DFT results

tetragonal Ru3CrV4 [#123] by DFT-PBEsol → cell volume V (Z = 1) 102.4 Å³
triclinic NbEuNdBaO6 [#2] by DFT (r2SCAN) → cell volume V (20 atoms) 304.8 Å³
tetragonal Ga4Fe3Ru [#123] by vdW-DF2 → cell volume V 108.8 Å³, number of formula units Z 1
orthorhombic TiZrSr2O6 [#25] by DFT-PBEsol → cell volume V 131.3 Å³, number of formula units Z 1
cubic ZnRh2Hf [#225] by MS0 → cell volume V (16 atoms) 237.2 Å³
cubic BiNi16Mn15 [#225] by DFT (r2SCAN) → cell volume V (128 atoms) 1635 Å³
monoclinic Y4SiPTeSe [#10] by DFT-PBEsol → cell volume V (Z = 1) 195.3 Å³, volume per atom 24.41 Å³
tetragonal Ni3La2Sb4 [#115] by DFT (r2SCAN) → cell volume V 202.4 Å³, number of formula units Z 1, volume per atom 22.49 Å³
NiTe2 [P63/mmc] by r2SCAN+rVV10 → cell volume V (6 atoms) 142.6 Å³, volume per atom 23.77 Å³
tetragonal TlPdMg4 [#97] by hybrid DFT (HSE06) → cell volume V 256.1 Å³, number of formula units Z 2
IrGe [P63/mmc] by DFT (r2SCAN) → cell volume V 64.84 Å³, number of atoms in the cell 4
cubic Ni3S4 [#227] by DFT-PBE → cell volume V (Z = 8) 846.2 Å³